Computed values

Task: estimate the r2SCAN result for Ba$_2$InGe$_2$ [C2/m].
Answer: energy above hull 74 meV/atom, cohesive energy 3.45 eV/atom, states at Fermi level 0.51 per eV per atom, unenhanced Sommerfeld coefficient 6.00 mJ/(mol K²) and density 5.50 g/cm³

Q: What does r2SCAN give for CaCu5Ga2 [Immm]?
A: The energy above hull is 96 meV/atom, the cohesive energy is 3.53 eV/atom, the states at Fermi level is 0.39 per eV per atom, the unenhanced Sommerfeld coefficient is 7.28 mJ/(mol K²) and the density is 6.70 g/cm³.

Q: What does r2SCAN give for Ac2AgOsO8 [P-1]?
A: The energy above hull is 18 meV/atom, the cohesive energy is 5.41 eV/atom, the states at Fermi level is 0.19 per eV per atom, the unenhanced Sommerfeld coefficient is 5.3 mJ/(mol K²), the density is 8.55 g/cm³ and the formation energy with spin-orbit coupling is -2.015 eV/atom.

Task: estimate the r²SCAN+U result for BiCoSeO$_6$ [P$\bar{3}$1c].
Answer: isochoric heat capacity (50 K) 26.1 J/(mol K), isochoric heat capacity (100 K) 59.4 J/(mol K), isochoric heat capacity (200 K) 121.5 J/(mol K), isochoric heat capacity (298 K) 161.1 J/(mol K), isochoric heat capacity (600 K) 204.3 J/(mol K) and isochoric heat capacity (1000 K) 216.9 J/(mol K)